Simulation summary

## K2CuAsCl6 (space group C2, #5)
r2SCAN+rVV10 shifted to the HSE06 gap results
theoretical blueshift of the absorption onset from the bandgap: 0.76 eV
direct optical absorption onset E_onset at 10 μm⁻¹: 3.07 eV
α at 589 nm (direct transitions only): 0.00 per μm
ideal solar conversion efficiency of a 0.5 micron thick PV cell without phonon-assisted absorption: 4.0 %